We ran r²SCAN on Zn2Cu (C2/m) and found that its cell volume (12 atoms) is 155.2 Å³.
We ran r²SCAN on Al2Ga2Sr3 (Immm) and found that its volume of the unit cell (14 atoms) is 418.2 Å³.
When Y7Al24TiO48 (C2) is calculated with r²SCAN, the cell volume (Z = 2) is 1696 Å³.
We ran r²SCAN on RhLaGe (I4_1md) and found that its unit cell volume (Z = 4) is 271.6 Å³.